Simulation summary

According to DFT (r2SCAN), Na₂Ag₃F₈ in #2 has a shortest Ag–F bond length of 2.03 Å and a shortest Na–F bond length of 2.26 Å.
At the rVV10 level, HfZr2S2Se4 in P3m1 (at 3 GPa) (remark: without LO-TO splitting) shows a highest phonon wavenumber at q = 0 (without LO–TO splitting) of 316 1/cm.